Computed values

Ba6Pt2PI3 [C2/m]; r2SCAN+rVV10; resistivity times mean free path along worst axis 91.0 ×10⁻¹⁶ Ω m²; spin polarisation of current 15 %